Calculations on monoclinic manganese(IV) selenite (Mn(SeO3)2) (P2_1/c) with r2SCAN+U yield a phonon entropy Sph(50 K) of 11.7 J/(mol K), a phonon entropy Sph(100 K) of 41.4 J/(mol K), a phonon entropy Sph(200 K) of 106.2 J/(mol K), a phonon entropy Sph(298 K) of 163.8 J/(mol K), a phonon entropy Sph(600 K) of 293.4 J/(mol K) and a phonon entropy Sph(1000 K) of 401.4 J/(mol K).

With DFT-r2SCAN, we obtain for orthorhombic Ag2SiS3 (Cmc2_1) a phonon entropy Sph(50 K) of 46.8 J/(mol K), a phonon entropy Sph(100 K) of 93.0 J/(mol K), a phonon entropy Sph(200 K) of 163.8 J/(mol K), a phonon entropy Sph(298 K) of 214.2 J/(mol K), a phonon entropy Sph(600 K) of 312.0 J/(mol K) and a phonon entropy Sph(1000 K) of 387.0 J/(mol K).

With r2SCAN+U+rVV10, we obtain for monoclinic Mn3In2Cl8 (C2/m) a phonon entropy Sph(50 K) of 92 J/(mol K), a phonon entropy Sph(100 K) of 218 J/(mol K), a phonon entropy Sph(200 K) of 404 J/(mol K), a phonon entropy Sph(298 K) of 525 J/(mol K), a phonon entropy Sph(600 K) of 748 J/(mol K) and a phonon entropy Sph(1000 K) of 911 J/(mol K).

With DFT-r2SCAN, we obtain for alpha-zirconium sulphate (Zr(SO4)2) a phonon entropy Sph(50 K) of 13 J/(mol K), a phonon entropy Sph(100 K) of 46 J/(mol K), a phonon entropy Sph(200 K) of 117 J/(mol K), a phonon entropy Sph(298 K) of 178 J/(mol K), a phonon entropy Sph(600 K) of 320 J/(mol K) and a phonon entropy Sph(1000 K) of 446 J/(mol K). In experiments on it, the standard entropy is 133.05 J/(mol K) (298.15 K).

With r2SCAN+U, we obtain for SrFe3O(PO4)3 (P21/m) a phonon entropy Sph(50 K) of 22 J/(mol K), a phonon entropy Sph(100 K) of 84 J/(mol K), a phonon entropy Sph(200 K) of 222 J/(mol K), a phonon entropy Sph(298 K) of 342 J/(mol K), a phonon entropy Sph(600 K) of 614 J/(mol K) and a phonon entropy Sph(1000 K) of 848 J/(mol K).

With r2SCAN+rVV10, we obtain for rhombohedral K6SnBr8 (R-3) a phonon entropy Sph(50 K) of 146 J/(mol K), a phonon entropy Sph(100 K) of 338 J/(mol K), a phonon entropy Sph(200 K) of 576 J/(mol K), a phonon entropy Sph(298 K) of 722 J/(mol K), a phonon entropy Sph(600 K) of 981 J/(mol K) and a phonon entropy Sph(1000 K) of 1172 J/(mol K).

With DFT-r2SCAN, we obtain for orthorhombic BaVO3Cl (Pnma) a phonon entropy Sph(50 K) of 16.8 J/(mol K), a phonon entropy Sph(100 K) of 50.4 J/(mol K), a phonon entropy Sph(200 K) of 108.0 J/(mol K), a phonon entropy Sph(298 K) of 152.4 J/(mol K), a phonon entropy Sph(600 K) of 243.0 J/(mol K) and a phonon entropy Sph(1000 K) of 316.2 J/(mol K).

With r2SCAN+rVV10, we obtain for rhombohedral Ba3LaScS6 (R-3c) a phonon entropy Sph(50 K) of 43 J/(mol K), a phonon entropy Sph(100 K) of 131 J/(mol K), a phonon entropy Sph(200 K) of 276 J/(mol K), a phonon entropy Sph(298 K) of 376 J/(mol K), a phonon entropy Sph(600 K) of 561 J/(mol K) and a phonon entropy Sph(1000 K) of 700 J/(mol K).